Computed values

BaCaMgBi2 (Cmc21); r2SCAN+rVV10; energy spacing of the two uppermost valence bands: 0.30 eV
HfTi3Si2Ge2 (Pm, #6); LAK (remark: doubtful: it includes the strain energy of another functional's geometry); ΔE_f: -0.63 eV/atom
La3CuAg2 (P4/mmm, #123); r²SCAN; EFG V_zz (Cu): 0.35 ×10²¹ V/m²; asymmetry parameter η of the Cu EFG tensor: 0.00; magnitude of C_Q(Cu): 1.87 MHz; highest zero-field quadrupole resonance frequency of the Cu nuclei: 0.933 MHz; EFG V_zz (Ag): -0.38 ×10²¹ V/m²; asymmetry parameter η of the Ag EFG tensor: 0.00
BaSrMgAs2 (Cmc21); r2SCAN+rVV10 and r2SCAN; frequency of the most intense Raman mode: 265 1/cm; area fraction of the most intense Raman line in per cent: 13; Raman scattering efficiency of the most intense mode: 360 ×10⁻⁹ per cm per sr; Raman efficiency (total): 2800 ×10⁻⁹ per cm per sr; average electronic contribution to the dielectric constant: 7.75
Pt8Sn (P-31m, #162); r²SCAN; ΔE_f: -0.15 eV/atom
La2OS2 (Cmc21), at 300 K; r²SCAN; 100 × F_cubic/F_harmonic at classical thermal displacements: 15; percentage share of four-phonon interactions in the scattering of heat-conducting phonons: 8; percentage of lattice thermal conductivity from wave-like tunnelling: 9
In2Al5As5Sb2 (R3m, #160); r²SCAN; volume per atom: 26.2 Å3/atom
Co3Si (I4/mcm, #140), (101) face; r²SCAN; surface energy per unit area: 1.92 J/m2
Ru3Ir on amorphous HfO2; r2SCAN with HSE06 band edges (remark: a learned potential made the glass; doubtful); Schottky barrier height for holes: 3.41 eV
CrTiSi3C5 (P3m1, #156); r²SCAN (remark: doubtful); directionally averaged hole effective mass (harmonic mean): 0.523 m_e
Na3ScCl6 (R-3, #148); PBEsol; polycrystalline shear modulus in the Voigt-Reuss-Hill approximation: 10.62 GPa; isotropic Young's modulus in the Voigt–Reuss–Hill (VRH) scheme: 27.73 GPa; elastic tensor component C11: 35.28 GPa; elastic tensor component C12: 16.41 GPa; elastic tensor component C13: 18.10 GPa
Hf2PdTe3Se3 (R3); MS-PBEl (remark: doubtful: the gap is so narrow that the bands may be inverted); conduction-band effective mass: 0.51 m_e
TiO(201)/Sr(10-11) interface; r2SCAN+rVV10; work per unit area to separate the interface into two free surfaces: 1.89 J/m2; minimum interfacial distance: 2.46 Å; CPD: 0.01 eV
MnIrPt6 (C2/m, #12); r²SCAN; maximum spin moment within an atomic sphere: 4.01 Bohr magnetons
La2MgCu3Zn4 (P-4m2, #115); r²SCAN; bare conduction-electron plasma energy E_p: 5.01 eV; minimum unscreened plasma energy over polarizations: 4.33 eV; lowest plasmon excitation energy: 12.19 eV; plasmonic figure of merit −ε′/ε″ at 633 nm: 0.59; solar absorptance α_s (opaque): 30 %; visible transmittance T_vis at a film thickness of 10 nm: 32 %
LaSc3 (Cmmm, #65); r²SCAN (remark: doubtful); average Fermi velocity: 1.835 10⁵ m/s
Gd3BiO3 (C2/m), at 600 K; r²SCAN; lattice thermal conductivity: 1.3 W/mK; κ_lat without phonon-isotope scattering: 1.3 W/mK; κ_lat (grain size 100 nm): 1.1 W/mK; phonon thermal diffusivity: 0.65 mm²/s; ρc_v: 2.04 MJ/(m³ K); heat-capacity-weighted phonon–phonon linewidth in per cent of frequency: 6.9
InAl4S7 (Pmn21, #31); HSE06; maximum absolute site-projected moment within In spheres: 0.22 Bohr magnetons
C3H10BF4N (P21/m, #11); r2SCAN+rVV10; elastic constant C11: 23.7 GPa; elastic constant C12: 10.3 GPa; elastic constant C13: 12.7 GPa; elastic constant C22: 28.2 GPa; elastic constant C23: 8.2 GPa; elastic constant C33: 37.2 GPa
Pt9Ga3B4 (P-62c, #190); r²SCAN; electron occupation of the 5d subshell per platinum atom: 8.8; centre of gravity of the occupied Pt 5d states with respect to the Fermi energy: -4.22 eV; electron occupation of the 4s subshell per gallium atom: 1.2; centre of gravity of the occupied Ga 4s states with respect to the Fermi energy: -7.24 eV; electron occupation of the 4p subshell per gallium atom: 2.1; centre of gravity of the occupied Ga 4p states with respect to the Fermi energy: -4.57 eV
NbF5 (Pmc21, #26); r2SCAN+rVV10; average frequency weighted by the Nb partial VDOS: 264 1/cm; average frequency weighted by the F partial VDOS: 313 1/cm
CrCo3S4 (P-43m, #215); PBEsol+DMFT; max. long-lived d moment (PM state): 0.442 Bohr magnetons; maximum short-time (τ = 0) d-shell moment: 1.931 Bohr magnetons; mass enhancement m*/m: 1.593
Ti3Al(10-10)/rhombohedral CuAlO2(01-12) interface; r2SCAN+rVV10; minimum interfacial distance: 1.95 Å; interface dipole potential: 0.375 eV
Ti3ZnC (C2/m, #12); r²SCAN; interband imaginary permittivity ε″ at 0.5 eV: 47; interband imaginary permittivity ε″ at 0.75 eV: 40; interband imaginary permittivity ε″ at 1 eV: 35; interband imaginary permittivity ε″ at 1.25 eV: 26; interband imaginary permittivity ε″ at 1.5 eV: 22; interband imaginary permittivity ε″ at 2 eV: 19